Simulation summary

compound & symmetry & system & theory & first-shell W bond distance (max.) [Å] & volumetric change [%] \\
\hline
Ta$_{2}$W$_{3}$N$_{5}$ & Amm2 & 5 GPa & DFT-r2SCAN & 2.210 & -1.272 \\